First-principles data

We ran r2SCAN+rVV10 on C (100) (Fd3̄m) with a FeS₂ (100) (Pa3̄) overlayer and found that its shortest film–substrate distance is 1.78 Å. We ran r2SCAN+rVV10 on Cu₃TaS₄ (100) (P4̄3m) with a CaO (100) (Fm3̄m) overlayer and found that its shortest film–substrate distance is 1.84 Å. We ran r2SCAN+rVV10 on I4/mcm Ta2Ni(101) on I-42d CuGaS2(101) and found that its shortest film–substrate distance is 2.15 Å and its interfacial dipole energy is -0.11 eV. When GeSe (100) (Pnma) with a HfC (100) (Fm3̄m) overlayer is calculated with r2SCAN+rVV10, the shortest film–substrate distance is 2.22 Å and the interfacial dipole energy is -0.22 eV.